Calculated properties

DFT (r2SCAN) gives Ba$_{2}$TiNbS$_{6}$ [R-3m] an energy above hull (E$_{hull}$) of 27 meV/atom, a cohesive energy E$_{c}$ of 5.13 eV/atom and a crystal density of 4.34 g/cc.

r2SCAN+rVV10 gives C$_{4}$H$_{6}$O$_{6}$ (tartaric acid) [P2$_{1}$] an energy above hull (E$_{hull}$) of 133 meV/atom, a cohesive energy E$_{c}$ of 4.73 eV/atom and a crystal density of 1.88 g/cc.

r2SCAN+U predicts that Li$_{5}$WO$_{5}$ [C2/m] has an energy above hull (E$_{hull}$) of 43 meV/atom and a crystal density of 4.71 g/cc.

DFT (r2SCAN) gives BePuO$_{4}$(OH) [C2/c] an energy above hull (E$_{hull}$) of 159 meV/atom, a cohesive energy E$_{c}$ of 5.08 eV/atom, a crystal density of 5.78 g/cc and a heat of formation with spin-orbit effects included of -2.203 eV/atom.